At the r²SCAN with HSE06 band edges level, Mg vacancy in Mg2(BO3)F (Pnma) (site 4c at 0.13 0.25 0.57) (remark: further charges may be stable) shows a zero-phonon line for electron capture in charge state -1 of 3.72 eV, a lattice relaxation energy for electron capture by the -1 charge state of 1.34 eV, an average vibrational quantum for electron capture by a centre of charge -1 of 94 meV, a lower-bound Huang-Rhys factor for capture of an electron by the defect with charge -1 of 14.3, a classical barrier height Eb for radiationless electron capture at defect charge -1 of 1.06 eV and an emission maximum assuming radiative electron capture by a center of charge -1 of 2.38 eV. At the r²SCAN with HSE06 band edges level, a V_{F} center in rhombohedral TmNa2RbF6 (R3) (site 9b at 0.01 0.34 0.13) shows a ZPL energy for hole capture by the 0 charge state of 7.06 eV, a structural relaxation energy after a defect of charge 0 captures a hole of 1.58 eV, a mean phonon energy ħω for hole capture at q = 0 of 34 meV, a Huang–Rhys factor S (lower bound, hole capture, q = 0) of 46.7, a classical activation energy for non-radiative capture of a hole by the defect with charge 0 of 4.73 eV and a peak photon energy emitted if hole capture by the 0 charge state is radiative of 5.48 eV. At the r²SCAN with HSE06 band edges level, a P_{Al} center in chalcopyrite Ga0.5Al0.5P shows a zero-phonon line for electron capture in charge state +2 of 1.18 eV, a lattice relaxation energy for electron capture by the +2 charge state of 0.25 eV, an average vibrational quantum for electron capture by a centre of charge +2 of 34 meV, a lower-bound Huang-Rhys factor for capture of an electron by the defect with charge +2 of 7.3, a classical barrier height Eb for radiationless electron capture at defect charge +2 of 0.90 eV and an emission maximum assuming radiative electron capture by a center of charge +2 of 0.94 eV. According to r²SCAN with HSE06 band edges, Y on Si's site in 3C-SiC (F-43m) (remark: further charges may be stable) has a ZPL energy for hole capture by the -1 charge state of 1.14 eV, a structural relaxation energy after a defect of charge -1 captures a hole of 0.37 eV, a mean phonon energy ħω for hole capture at q = -1 of 39 meV, a Huang–Rhys factor S (lower bound, hole capture, q = -1) of 9.4, a classical activation energy for non-radiative capture of a hole by the defect with charge -1 of 0.41 eV and a peak photon energy emitted if hole capture by the -1 charge state is radiative of 0.77 eV. According to r²SCAN with HSE06 band edges, interstitial Ti in rutile TiO2 (P42/mnm) (remark: further charges may be stable) has a ZPL energy for hole capture by the +3 charge state of 2.72 eV, a structural relaxation energy after a defect of charge +3 captures a hole of 0.56 eV, a mean phonon energy ħω for hole capture at q = +3 of 81 meV, a Huang–Rhys factor S (lower bound, hole capture, q = +3) of 7.0, a classical activation energy for non-radiative capture of a hole by the defect with charge +3 of 2.07 eV and a peak photon energy emitted if hole capture by the +3 charge state is radiative of 2.16 eV. According to r²SCAN with HSE06 band edges, a N_{S} center in tetragonal GaCu2BS4 (I-4) (remark: further charges may be stable) has a zero-phonon line for electron capture in charge state 0 of 2.58 eV, a lattice relaxation energy for electron capture by the 0 charge state of 0.16 eV, an average vibrational quantum for electron capture by a centre of charge 0 of 66 meV, a classical barrier height Eb for radiationless electron capture at defect charge 0 of 9.47 eV, an emission maximum assuming radiative electron capture by a center of charge 0 of 2.42 eV and an emission FWHM at room temperature for electron capture in charge state 0 of 0.26 eV. At the r²SCAN+rVV10 with HSE06 band edges level, F on O's site in C11H10O3 (P21) (site 2a at 0.13 0.5 0.02) shows a zero-phonon line for electron capture in charge state +1 of 2.15 eV, a lattice relaxation energy for electron capture by the +1 charge state of 0.32 eV, an average vibrational quantum for electron capture by a centre of charge +1 of 96 meV, a classical barrier height Eb for radiationless electron capture at defect charge +1 of 2.58 eV, an emission maximum assuming radiative electron capture by a center of charge +1 of 1.83 eV and an emission FWHM at room temperature for electron capture in charge state +1 of 0.42 eV. At the r²SCAN with HSE06 band edges level, C on O's site in Sc2WO6 (P42/mnm) (site 8j at 0.31 0.31 0.35) (remark: further charges may be stable) shows a ZPL energy for hole capture by the -2 charge state of 2.27 eV.